DFT results

We ran r2SCAN+U on Zn3RuW4O16 (P2/c) and found that its magnetic moment is 0.00 μB per formula unit.
We ran r2SCAN+rVV10 on orthorhombic Sb2Se3 (Pnma) and found that its net magnetic moment is 0.00 μB/formula unit.